Computed values

In₆ZnHg₂P₅S₄ (No. 119) by r2SCAN+rVV10 -> cell volume V 907.6 Å³, number of formula units Z 2
HgAg₂SiSe₂Te₂ (No. 5) by PET-OMAD-S (machine-learned potential) -> volume of the unit cell 446.0 Å³, number of atoms in the cell 16
ordered Mg₀.₂₅Zn₀.₇₅O (No. 8) by rigid-ion Morse (force field) -> cell volume V (16 atoms) 187.8 Å³
Na₂O (No. 225) by r2SCAN -> conventional cell volume 164.8 Å³, number of atoms in the cell 12